DFT (PBEsol) run on hafnium titanium oxide HfTiO4 (No. 12) finished: volume of the conventional unit cell = 301.0 Å³, number of atoms in the cell = 24, volume per atom = 12.54 Å³
rev-vdW-DF2 run on cesium rhenium oxide Cs3ReO4 (No. 121) finished: cell volume = 377.1 Å³, number of formula units Z = 2
DFT (PBEsol) run on Mo-Ru-Ni compound Mo2RuNi (No. 47) finished: unit-cell volume = 54.36 Å³, number of formula units Z = 1
DFT (PBEsol) run on Nb-Ta-Cr compound NbTaCr (No. 74) finished: unit cell volume = 192.3 Å³, number of formula units Z = 4
DFT (LDA) run on rubidium iridium sulfide RbIrS2 (No. 160) finished: unit-cell volume (hexagonal axes, Z = 3) = 241.2 Å³
DFT (r2SCAN) run on In2Zn5TeSe7 (No. 8) finished: cell volume V (30 atoms) = 765.9 Å³
r²SCAN+U run on scandium rhodium molybdenum oxide ScRhMo2O8 (No. 71) finished: conventional cell volume (Z = 2) = 269.5 Å³
MACE-MPA-0 (machine-learned potential) run on Sr3HfTiO7 (I4mm) finished: cell volume V (Z = 2) = 340.1 Å³
DFT (r2SCAN) run on Zn2HgSSe2 (No. 1) finished: conventional cell volume = 141.5 Å³, number of atoms in the cell = 6, volume per atom = 23.58 Å³
r²SCAN+D3(BJ) run on Ir2O2F3 (No. 15) finished: unit-cell volume (Z = 4) = 314.2 Å³
DFT (r2SCAN) run on Sr4Y4(P2Se6)Se8 (P-1) finished: unit-cell volume (Z = 1) = 777.8 Å³
DFT (PBEsol) run on magnesium zinc oxide MgZn2O3 (No. 12) finished: cell volume (24 atoms) = 230.8 Å³